Calculated properties

r2SCAN, harmonic, at constant volume run on MnV5Nb2SiB4 in No. 124 finished: C_V(298 K) from r2SCAN harmonic phonons = 246 J/(mol K)
PBEsol run on Si2GeSn in P-4m2 finished: 298.15 K entropy = 115.12 J/(mol K)
PET-OMAD-S (machine-learned potential) run on Pt2MoW in No. 47 finished: frequency of the lowest Γ-point optical mode (negative values denote imaginary frequencies) = 101.1 cm-1, orientation-averaged linear thermal expansion coefficient α_L(300 K) = 7.760 10⁻⁶/K, average Grüneisen parameter at 300 K = 2.583, constant-pressure heat capacity (Cp) at 300 K = 97.40 J/(mol K), 298.15 K entropy = 143.76 J/(mol K)
r2SCAN run on CuLaSi in No. 129 finished: formation energy relative to the convex hull = 69 meV per atom, cohesive energy per atom = 4.76 eV atom⁻¹, density of states at the Fermi level = 0.40 per eV per atom, Sommerfeld constant without mass enhancement = 2.82 mJ/(mol K²), ρ_calc = 6.06 g/cc
r2SCAN+rVV10 run on WTa4Se10 in No. 8 finished: formation energy relative to the convex hull = 1 meV per atom, cohesive energy per atom = 5.46 eV atom⁻¹, density of states at the Fermi level = 0.20 per eV per atom, Sommerfeld constant without mass enhancement = 7.0 mJ/(mol K²), ρ_calc = 8.58 g/cc, formation energy per atom including spin-orbit coupling = -0.868 eV atom⁻¹
r2SCAN+rVV10, quasi-harmonic to first order, at constant pressure, with the electrons' part, if any run on K4TeSe in No. 123 finished: r2SCAN isobaric heat capacity at 300 K = 150.6 J/(mol K)
PBEsol, quasi-harmonic to first order, at constant pressure, with the electrons' part, if any run on Ga3Be7Pt8Co2 in No. 47 finished: constant-pressure heat capacity at 300 K calculated with PBEsol = 450 J/(mol K)
r2SCAN run on Cu3CaSe3 in No. 148 finished: formation energy relative to the convex hull = 47 meV per atom, cohesive energy per atom = 3.80 eV atom⁻¹, density of states at the Fermi level = 0.58 per eV per atom, Sommerfeld constant without mass enhancement = 9.52 mJ/(mol K²), ρ_calc = 5.48 g/cc
r2SCAN run on monoclinic tungsten trioxide (WO3) in No. 14 finished: phonon entropy at 50 K = 5.6 J/(mol K), phonon entropy at 100 K = 19.2 J/(mol K), phonon entropy at 200 K = 50.0 J/(mol K), phonon entropy at 298 K = 76.0 J/(mol K), phonon entropy at 600 K = 133.6 J/(mol K), phonon entropy at 1000 K = 181.2 J/(mol K) [expt.: standard entropy 75.9 J/(mol K) (298 K)]
PBEsol+DMFT run on Ni2FeTe4 in No. 12, +3% biaxial strain in the (001) plane, other dimensions held finished: Sommerfeld coefficient γ = 41.041 mJ/(mol K²)
PBEsol+DMFT run on Ru2LaSi2N in No. 139 finished: Sommerfeld coefficient γ = 3.630 mJ/(mol K²)
r2SCAN+rVV10 run on cesium tribromide (CsBr3) in No. 62 finished: heat capacity C_v at 50 K = 64.8 J/(mol K), heat capacity C_v at 100 K = 86.4 J/(mol K), heat capacity C_v at 200 K = 96.0 J/(mol K), heat capacity C_v at 298 K = 98.0 J/(mol K), heat capacity C_v at 600 K = 99.2 J/(mol K), heat capacity C_v at 1000 K = 99.6 J/(mol K)
r2SCAN+rVV10 run on amorphous 32.8B2O3–50.7SiO2–16.4Na2O (mol%) (remark: a learned potential made the glass) finished: S_vib(300 K) = 1.91 k_B per atom, zero-point energy per atom = 107 meV per atom
r2SCAN, harmonic, at constant volume run on PdPtBe4 in Pmn21, element: Be finished: C_V(298 K) from r2SCAN harmonic phonons = 117.6 J/(mol K)
PBEsol+DMFT run on Y2Fe2Ga in Immm finished: Sommerfeld coefficient γ = 46.390 mJ/(mol K²)
r2SCAN run on InMg2Ge in No. 11 finished: formation energy relative to the convex hull = 143 meV per atom, cohesive energy per atom = 2.55 eV atom⁻¹, density of states at the Fermi level = 0.26 per eV per atom, Sommerfeld constant without mass enhancement = 2.44 mJ/(mol K²), ρ_calc = 4.57 g/cc
PET-OMAD-S (machine-learned potential) run on Ti3Ge in Pm-3n finished: frequency of the lowest Γ-point optical mode (negative values denote imaginary frequencies) = 129.9 cm-1, orientation-averaged linear thermal expansion coefficient α_L(300 K) = 10.61 10⁻⁶/K, average Grüneisen parameter at 300 K = 1.476, constant-pressure heat capacity (Cp) at 300 K = 95.16 J/(mol K), 298.15 K entropy = 123.20 J/(mol K)
PBEsol run on SrCa2S3 in P-3m1 finished: constant-pressure heat capacity (Cp) at 300 K = 141.84 J/(mol K), 298.15 K entropy = 180.36 J/(mol K), n_∞ (orientational average) = 2.260, birefringence (n_e − n_o) = 0.004
PBEsol+DMFT run on Hf2Ir2Co2GaAl in P-4m2, -1.6% biaxial strain in the (001) plane finished: Sommerfeld coefficient γ = 34.936 mJ/(mol K²)
PBEsol+DMFT run on Ti2TaNi2Al5 in P4/mbm finished: Sommerfeld coefficient γ = 16.84 mJ/(mol K²)
r2SCAN run on PtFe2W in No. 119 finished: formation energy relative to the convex hull = 166 meV per atom, cohesive energy per atom = 5.77 eV atom⁻¹, density of states at the Fermi level = 0.57 per eV per atom, Sommerfeld constant without mass enhancement = 5.40 mJ/(mol K²), ρ_calc = 15.1 g/cc, formation energy per atom including spin-orbit coupling = -0.018 eV atom⁻¹
r2SCAN run on δ-hafnium nitride (HfN) finished: orientation-averaged linear thermal expansion coefficient α_L(300 K) = 6.529 10⁻⁶/K, average Grüneisen parameter at 300 K = 1.975, constant-pressure heat capacity (Cp) at 300 K = 40.54 J/(mol K), 298.15 K entropy = 45.76 J/(mol K) [expt.: linear thermal expansion coefficient 6.9 10⁻⁶/K (fcc), heat capacity 40.4 J/(mol K), standard entropy 45 J/(mol K) (298 K)]
PBEsol+DMFT run on Ti3Fe2Al in P4/mmm finished: Sommerfeld coefficient γ = 17.322 mJ/(mol K²)
PBEsol+DMFT run on MoZr7 in No. 123, on the lattice of Ta7Mo finished: Sommerfeld coefficient γ = 24.784 mJ/(mol K²)